Calculated properties

DFT-r2SCAN gives orthorhombic Rh₃In₂Sb in Cmcm, No. 63 a modulus of the antimony nuclear quadrupole coupling e²Qq/h of 105 MHz and a highest nuclear quadrupole resonance frequency of antimony of 30.9 MHz.